With DFT-r2SCAN, we obtain for Pd13Te2 (P-1) a volume of the unit cell (Z = 1) of 238.0 Å³. With DFT-r2SCAN, we obtain for Fe6GaAl (Cmmm, orthorhombic) a volume of the unit cell (64 atoms) of 772.5 Å³ and a volume per atom of 12.07 Å³. Calculations on SrZn2CO (P3m1, trigonal) with DFT-PBEsol yield a volume of the unit cell of 71.48 Å³ and a number of atoms in the cell of 5. With DFT-r2SCAN, we obtain for YCuSi2 (Cmcm, orthorhombic) a volume of the unit cell of 269.3 Å³, a number of atoms in the cell of 16 and a volume per atom of 16.83 Å³. Calculations on argyrodite Li6PO5Br with r²SCAN+D4 yield a volume of the unit cell (52 atoms) of 559.6 Å³ and a volume per atom of 10.76 Å³. With r²SCAN+rVV10, we obtain for ScNiCu (Cmcm, orthorhombic) a volume of the unit cell of 172.3 Å³ and a number of formula units Z of 4. Calculations on Ba3ZnAl4 (Pmmn, orthorhombic) with DFT-r2SCAN yield a volume of the unit cell (Z = 2) of 503.8 Å³ and a volume per atom of 31.49 Å³. With DFT-r2SCAN, we obtain for Hf2ZnC (Cmcm, orthorhombic) a volume of the unit cell of 250.1 Å³, a number of atoms in the cell of 16 and a volume per atom of 15.63 Å³. Calculations on MgZnCdHgSe4 (I-4, tetragonal) with rev-vdW-DF2 yield a volume of the unit cell of 442.1 Å³ and a number of atoms in the cell of 16. With DFT-PBEsol, we obtain for Zr2OsPdAs2 (P21/m) a volume of the unit cell (Z = 2) of 198.4 Å³. Calculations on HgGa2Se2Te2 (C2, monoclinic) with PET-OMat-S (machine-learned potential) yield a volume of the unit cell (Z = 2) of 427.4 Å³. Calculations on Gd2S3-type Sc2O3 (Pnma) with rigid-ion Morse (force field) yield a volume of the unit cell of 224.8 Å³ and a number of atoms in the cell of 20. With Hartree-Fock, we obtain for HgWO4 (mercuric tungstate) (I41/a, tetragonal) a volume of the unit cell of 330.8 Å³ and a number of atoms in the cell of 24. Calculations on SrCaCd4O6 (C2) with DFT-PBEsol yield a volume of the unit cell of 325.8 Å³ and a number of formula units Z of 2. With DFT-PBEsol, we obtain for Pt3Zn (P2/m, monoclinic) a volume of the unit cell of 174.7 Å³, a number of formula units Z of 3 and a volume per atom of 14.56 Å³. Calculations on Hg3Zn5S8 (P3m1, trigonal) with Stillinger-Weber (force field) yield a volume of the unit cell of 346.9 Å³, a number of atoms in the cell of 16 and a volume per atom of 21.68 Å³.